DFT results

Formula  Space group  Method  Result
Al5Ir4Ti  P4/mmm, tetragonal  PBEsol  volume of the conventional unit cell (Z = 1) 138.9 Å³; volume per atom 13.89 Å³
Pb3Sr2O8  C2/m, monoclinic  PBEsol  cell volume V 425.1 Å³; number of atoms in the cell 26
WMoS4  P-6m2  r2SCAN+rVV10  volume of the unit cell 108.5 Å³; number of formula units Z 1
VBiO4  P2_1/m, monoclinic  PBE  unit cell volume (Z = 2) 196.6 Å³; volume per atom 16.38 Å³
Cr8Ta3Hf  P-4m2, tetragonal  PBEsol  cell volume V 163.7 Å³; number of atoms in the cell 12
Ru2CeSi2  I4/mmm, tetragonal  MACE-MPA-0 (machine-learned potential)  conventional cell volume (Z = 2) 172.3 Å³
chalcopyrite CuGaTe2  I-42d  r2SCAN  unit-cell volume 437.2 Å³; number of atoms in the cell 16; volume per atom 27.33 Å³
Mo7W  Fm-3m, cubic  PBEsol  unit cell volume 499.9 Å³; number of formula units Z 4
Ni2HfSi2  I4/mmm, tetragonal  PBEsol  unit cell volume (Z = 2) 133.0 Å³
Na2CdSnTe4  I-4  AM05+U  cell volume (16 atoms) 616.6 Å³
CdCrO4  I41/a  r2SCAN  unit-cell volume (Z = 4) 282.0 Å³
InGa2P3  Cmc21  PBEsol  unit cell volume (Z = 4) 521.6 Å³; volume per atom 21.73 Å³